PBEsol predicts that Pb2Cd2SnSe5 in R-3m, rhombohedral has a unit cell volume (hexagonal axes, Z = 3) of 764.2 Å³.